Computed values

monoclinic CrAsS4 (C2/m) by r2SCAN → calculated band gap 0.00 eV
rhombohedral BiAsSe3 (R3m), isolated sheet, thickness 1 layer by rVV10 → cleavage energy 0.44 J/m2
monoclinic CsTi5Se8 (C2/m) by r2SCAN → states at the Fermi level per eV per atom of its element (Ti 3d) 0.97, states at the Fermi level per eV per atom of its element (Se 4p) 0.064
Y2MgCu2 (P4/mbm) by r2SCAN → rms displacement along one axis at 0 K (Y) 0.044 Å, rms displacement along one axis at 0 K (Mg) 0.063 Å, rms displacement along one axis at 0 K (Cu) 0.050 Å
skutterudite CoAs3 (Im-3), (301) surface, no spin by r2SCAN (remark: may be polar) → surface energy 1.32 J/m2
hexagonal V2Mn3Au (P63/mmc) by PBEsol → density of states within about 0.4 eV of the Fermi level 1.132 states/eV per atom, shear modulus (Hill average) 94.47 GPa, Young's modulus (Hill average) 251.3 GPa, elastic constant C11 392.3 GPa, elastic constant C12 182.0 GPa, elastic constant C13 169.9 GPa
orthorhombic Hf2Zn3Ga (Pmm2) by r2SCAN → electrons per atom (filled shells, Ga 4p) 2.9, band centre from the Fermi level (filled shells, Ga 4p) -3.29 eV
tetragonal Sr2CaPd3Sb4 (P-4m2) by r2SCAN+rVV10 → wavelength (dip in reflectance) 550 nm, reflectance (dip in reflectance) 30 %